Calculated properties

GGA-PBE run on La2MgCo6 (I41/amd) finished: cell volume V = 561.6 Å³, number of atoms in the cell = 36
r2SCAN+U run on MgMnF6 (R-3) finished: cell volume V (hexagonal axes, 24 atoms) = 281.0 Å³
r²SCAN run on Si2(CN2)N2 (Aea2) finished: cell volume V (Z = 4) = 369.3 Å³
optB88-vdW run on Os2Si3 (Pbcn) finished: cell volume V (40 atoms) = 576.0 Å³
r²SCAN run on NaTlF4 (I41/amd) finished: cell volume V = 308.9 Å³, number of formula units Z = 4
LDA run on ScBN2 (P-3m1) finished: cell volume V (Z = 2) = 75.23 Å³, volume per atom = 9.404 Å³
r2SCAN+D3(BJ)-ATM run on Zr2TaNbO8F2 (P2) finished: cell volume V = 185.1 Å³, number of atoms in the cell = 14
HSE06+D3(BJ) run on ErHBr2 (P63/mmc) finished: cell volume V (Z = 2) = 165.5 Å³
optB86b-vdW run on BaPbSeIF (P4/nmm) finished: cell volume V (10 atoms) = 309.2 Å³
MACE-MPA-0+D3(BJ) (machine-learned potential) run on dehydroxylated pyrophyllite (Al2Si4O11) finished: cell volume V (Z = 1) = 223.7 Å³, volume per atom = 13.16 Å³
PET-OMat-S (machine-learned potential) run on Sn2NCl (P-4m2) finished: cell volume V = 88.78 Å³, number of formula units Z = 1
MACE-MPA-0 (machine-learned potential) run on SrMgLa2 (Fm-3m) finished: cell volume V (16 atoms) = 579.7 Å³
GGA-PBEsol run on CaAuGa (C2/m) finished: cell volume V (12 atoms) = 251.2 Å³
r²SCAN run on YZrMn4Ge4 (P4/mmm) finished: cell volume V (10 atoms) = 172.2 Å³, volume per atom = 17.22 Å³
GGA-PBEsol run on In (P63/mmc) finished: cell volume V (4 atoms) = 101.3 Å³
HSE run on Ta6CrGa (Pm-3) finished: cell volume V (8 atoms) = 137.8 Å³